- AuPtLa2Ge4 [Amm2]: r2SCAN meta-GGA enthalpy of formation -0.9 eV per atom
- Si4H8N2S2 [C2/c]: rVV10 enthalpy of formation -0.2 eV per atom
- FrCsTiCl6 [F-43m]: BEEF-vdW enthalpy of formation -2.0 eV per atom
- FeMn3 [Immm]: r2SCAN meta-GGA enthalpy of formation 0.0 eV per atom
- TiRu2Sb [P4/mmm]: HSE06 hybrid DFT (remark: doubtful: it includes the strain energy of another functional's geometry) enthalpy of formation -0.6 eV per atom
- Bi12O16F5 [P-1]: r2SCAN meta-GGA enthalpy of formation -1.5 eV per atom
- 2-MnP4 [P-1]: r2SCAN meta-GGA enthalpy of formation -0.3 eV per atom
- LuRa2O3Cl [P4/nmm]: r2SCAN meta-GGA enthalpy of formation -3.2 eV per atom
- ZnPb3STe3 [R3m]: r2SCAN meta-GGA enthalpy of formation -0.5 eV per atom
- Zr3Ge [Pm-3n]: optB88-vdW enthalpy of formation -0.4 eV per atom
- Au3LiNa2C6 [R32]: r2SCAN meta-GGA enthalpy of formation 0.1 eV per atom
- AgLi2AsO4 [I-42m]: r2SCAN meta-GGA enthalpy of formation -1.6 eV per atom
- NiLu2O4 [Fmmm]: HSE06 hybrid DFT enthalpy of formation -2.7 eV per atom
- PuI2 [P6_3mc]: r²SCAN+rVV10 enthalpy of formation -1.4 eV per atom
- HfAg2SiO5 [Pna2_1]: r2SCAN meta-GGA enthalpy of formation -2.3 eV per atom
- NiMnSi2 [P2_1]: r2SCAN meta-GGA enthalpy of formation -0.4 eV per atom